We ran HSE06+D3(BJ) on In7GaS8 [Cm] (remark: doubtful: it includes the strain energy of another functional's geometry) and found that its excess enthalpy over a mechanical mixture of P63/mmc GaS and P63/mmc InS is 10.44 meV/atom.